First-principles data

At the r2SCAN+rVV10 shifted to the HSE06 gap level, monoclinic Al2Ag2Te3Se (C2) shows a calculated onset above band gap of 0.20 eV, an onset of direct absorption at 10 per μm of 3.14 eV, a direct absorption at 589 nm of 0.34 per μm and an efficiency of an ideal solar cell 0.5 μm thick by direct absorption of 16.8 %.
According to r2SCAN shifted to the HSE06 gap, PuTcF7 (P21) has a calculated onset above band gap of 0.01 eV, an onset of direct absorption at 10 per μm of 2.39 eV, a direct absorption at 589 nm of 0.00 per μm and an efficiency of an ideal solar cell 0.5 μm thick by direct absorption of 17.6 %.